formula & space group & system & method & remark & result \\
\hline
InWO4 & C2/m & - & r2SCAN meta-GGA & - & cell volume per atom 11.9 Å^3/atom \\
CaGeO3 & C2/c & - & r2SCAN meta-GGA & - & C44 52.6 GPa; C55 35.1 GPa; C66 56.7 GPa; C15 13.5 GPa; C25 -10.4 GPa; C35 24.5 GPa \\
K$_{2}$CdCl$_{4}$ & C2/m, No. 12 & (100) surface plane, 5.7 Å film & r2SCAN meta-GGA & - & E$_{vac}$ − E$_{CBM}$ 1.72 eV \\
hexagonal BiPO$_{4}$ & P3$_{1}$21, No. 152 & - & r2SCAN meta-GGA & - & n$_{o}$ 1.815; refractive index for light polarized along the c axis 1.905 \\
PbO bilayer & - & - & r2SCAN+rVV10 & - & separation work 0.342 J/m2; tangential stiffness 43.1 GPa/nm; vertical distance between the layers' facing surface atoms 2.701 Å \\
C$_{15}$H$_{16}$FeO$_{2}$ & P2$_{1}$, No. 4 & - & HSE06 hybrid DFT & - & calculated smallest valence-to-conduction band separation at the same k-point 4.92 eV; calculated E$_{gap}$ with SO coupling 4.87 eV \\
ZnSnSb2 & I-42d & - & r2SCAN+SOC & The undoped crystal's own electrons and holes change the coefficient by 10 μV/K or more up to 10¹⁸ per cm³ at 300 K, up to 10¹⁹ at 600 K and up to 10²⁰ at 900 K, and the second set's often at heavier doping and lower temperature too. Those values, of which some even have their sign reversed, hang on the gap, and on giving electrons and holes the same relaxation time. r2SCAN usually makes a gap too narrow & a-axis electrical conductivity per relaxation time σ/τ of the undoped material at 300 K 0.19 ×10¹⁸ per Ω m s; a-axis electrical conductivity per relaxation time σ/τ of the undoped material at 600 K 0.96 ×10¹⁸ per Ω m s; a-axis electrical conductivity per relaxation time σ/τ of the undoped material at 900 K 3.0 ×10¹⁸ per Ω m s; ratio of c-axis electrical conductivity to relaxation time at 300 K without doping 0.17 ×10¹⁸ per Ω m s; ratio of c-axis electrical conductivity to relaxation time at 600 K without doping 0.88 ×10¹⁸ per Ω m s; ratio of c-axis electrical conductivity to relaxation time at 900 K without doping 2.7 ×10¹⁸ per Ω m s \\
Rb2BeHfSe4 & Fddd & - & r2SCAN+rVV10 shifted to the HSE06 gap & - & absorption threshold for vertical transitions at α = 1 μm⁻¹ 3.69 eV; calculated offset of the absorption onset above the band gap 0.39 eV; absorption threshold for vertical transitions at α = 10 μm⁻¹ 3.92 eV; α at 589 nm (direct transitions only) 0.00 per μm; maximum theoretical PV efficiency for a 0.5-micrometer-thick absorber (direct absorption only) 0.9 % \\